[r2SCAN] Al2FeIr3 in P4/mmm, No. 123: magnetisation μ0M = 0.63 T, spin polarization at EF = -40 %
[r2SCAN] ScMn7Fe5 in Cm: net spin moment = 1.08 μB per atom